* BaSr2MgSb2O [I4mm]: DFT (PBEsol) conventional cell volume 406.9 Å³, number of atoms in the cell 14, volume per atom 29.07 Å³